Simulation summary

Calculations on W_Nb in gold niobium telluride Au3NbTe4 (P-43m, #215) (in the growth limit that most favours this defect) with r²SCAN+rVV10 with HSE06 band edges yield a ΔEf(q = +1) with the Fermi energy at the VBM of 0.81 eV, a ΔEf(q = 0) with the Fermi energy at the VBM of 1.77 eV and a ΔEf(q = -1) with the Fermi energy at the VBM of 3.09 eV.
Calculations on intermetallic La2ScZn (Imm2, #44) with DFT (r2SCAN) yield an average net Bader charge per La atom of 0.54 e, an average net Bader charge per Sc atom of 0.50 e and an average net Bader charge per Zn atom of -1.57 e.
With HSE06 + SOC, we obtain for hole carriers in bismuth indium sulfide Bi3InS6 (Cmc2_1, #36) a thermoelectric power (TEP) at 600 K with doping of 1e+18 per cubic centimetre of 759 uV/K, a thermoelectric power (TEP) at 600 K with doping of 1e+19 per cubic centimetre of 560 uV/K, a thermoelectric power (TEP) at 600 K with doping of 1e+20 per cubic centimetre of 362 uV/K and a thermoelectric power (TEP) at 600 K with doping of 1e+21 per cubic centimetre of 163 uV/K.
With r²SCAN+rVV10, we obtain for CaY2Se4 (Imma) a square root of the a-axis mean-square displacement of Se at 298 K of 0.093 Å, an rms displacement u_rms of Se along [010] at T = 298 K of 0.095 Å and an rms thermal displacement of Se atoms parallel to c at 298 K of 0.092 Å.
Calculations on a P-6m2 TaN(10-10)/P4_2/mnm GeO2(100) stack with r²SCAN+rVV10 (remark: this method failed a lab check: work of separation) yield an interfacial work of separation of 1.28 J m-2.
Calculations on the barium tungsten oxide BaW2O6 (C2/m, #12) with r²SCAN+U yield a hole effective mass at 43° from the c axis of 2.1 mₑ, a mh* (∥ b) of 7.7 mₑ and a m* of holes at 43° from the normal to (100) of 14 mₑ.
With r²SCAN+rVV10, we obtain for F-43m AlAs(110) on I4/mmm RbAgO(100) an interfacial work of separation of 0.90 J m-2, a shortest interfacial contact distance of 1.75 Å and an interface dipole potential step ΔV of 2.73 eV.
With r²SCAN0, we obtain for VInSbF6 (P3, #143) (moments aligned in the same direction) a net magnetic moment μ of 0.3 Bohr magnetons per atom.